{"compound": "Cd2AgZn", "space_group": "#99", "system": "in the Au2AgZn lattice", "method": "HSE06", "remark": "doubtful", "Fermi-surface average of vF [10⁵ m/s]": 15.74}
{"compound": "Ca3Mg", "space_group": "#187", "method": "LDA (VWN)", "remark": "doubtful", "Fermi-surface average of vF [10⁵ m/s]": 2.618}
{"compound": "Sr2PtLi", "space_group": "#160", "system": "in the Sr2PtZn lattice", "method": "PBEsol", "remark": "doubtful", "Fermi-surface average of vF [10⁵ m/s]": 4.145}
{"compound": "CaGa2Sb", "space_group": "#123", "method": "rev-vdW-DF2", "remark": "doubtful", "Fermi-surface average of vF [10⁵ m/s]": 6.857}